Formula, Symmetry, Functional, Result
YBi2TaO8, Cmmm, r²SCAN, shortest Ta–O distance 1.99 Å; shortest Bi–O distance 2.18 Å; shortest Y–O distance 2.23 Å
Pt3B, P6322, r²SCAN, shear elastic modulus 33.6 GPa; modulus of elasticity in tension 96.4 GPa; lateral contraction ratio ν 0.44; ρ_calc 18.1 g cm⁻³; bulk modulus B 248 GPa; universal anisotropy index A^U 0.90